Simulation summary

compound & space group & case & method & result & measured \\
\hline
CaCeAlSiO6 & No. 146 & - & r²SCAN+U & computed energy band gap 1.93 eV & - \\
Y-Mg-Ni compound Y2MgNi9 & No. 160 & - & DFT-r2SCAN & rigidity modulus 65.6 GPa; Young's modulus of elasticity 171 GPa; negative ratio of transverse to axial strain 0.31; density 7.44 g cm⁻³; bulk modulus −V(∂P/∂V) 147 GPa; universal anisotropy 0.26 & - \\
barium neodymium niobate & No. 225 & free holes & r²SCAN + spin-orbit coupling & thermoelectric power at 600 K and a carrier density of 1e+18 cm⁻³ 849 μV K⁻¹; thermoelectric power at 600 K and a carrier density of 1e+19 cm⁻³ 651 μV K⁻¹; thermoelectric power at 600 K and a carrier density of 1e+20 cm⁻³ 453 μV K⁻¹; thermoelectric power at 600 K and a carrier density of 1e+21 cm⁻³ 258 μV K⁻¹ & - \\
BaBS3 & No. 1 & (101) surface plane & DFT-r2SCAN & surface energy σ 0.36 J/m^2 & - \\
Ca6GeO8 & No. 225 & - & DFT-r2SCAN & electron–LO-phonon coupling constant αe 1.90; polaron binding energy E_pol (electron) 139 meV; polaron mass for electrons 0.61 m_e; hole–LO-phonon Fröhlich coupling αh 4.13; stabilisation energy of the hole polaron 314 meV; average longitudinal optical (LO) phonon energy 72 meV & - \\
alpha-vanadium pentoxide & No. 59 & N_O, site 4e at 0.25 0.1 0.49 & r²SCAN+rVV10 with HSE06 band edges & (3+/2+) thermodynamic transition level above the valence band edge 2.12 eV; (3+/2+) thermodynamic transition level below the conduction band edge 1.14 eV & - \\
Ba-Au-Ga-Al compound Ba2Au3GaAl4 & No. 115 & - & DFT-r2SCAN & bulk elastic modulus 70 GPa & - \\
1T-vanadium disulfide & - & - & r²SCAN+rVV10 & solar absorptance at zero transmittance 57 %; visible light transmittance of a 10 nm film 36 %; width of the hyperbolic frequency range 0.00 eV; average interband ε₂ between 800 and 2500 nm 23 & - \\
ordered Ba0.25Ca0.75Al2 & No. 156 & - & DFT-PBEsol & mean atomic volume 21.9 Å3/atom & - \\
ditantalum silicide & No. 140 & - & DFT-r2SCAN & resistivity ρa at room temperature 43 μΩ cm; electrical resistivity along the c axis at room temperature 27 μΩ cm & resistivity = 124 μΩ cm (293 K), resistivity = 124 μΩ cm (C16) \\
Sr2Ir4Ge3As & No. 115 & - & DFT-r2SCAN & Ir 5d PDOS per atom integrated over occupied states 8.2; occupied Ir 5d band center relative to the Fermi level -2.96 eV; Ge 4s PDOS per atom integrated over occupied states 1.5; occupied Ge 4s band center relative to the Fermi level -9.41 eV; Ge 4p PDOS per atom integrated over occupied states 2.9; occupied Ge 4p band center relative to the Fermi level -3.94 eV & - \\
YPaC2 & R-3m & - & DFT-HSE06 & formation energy -0.58 eV per atom & - \\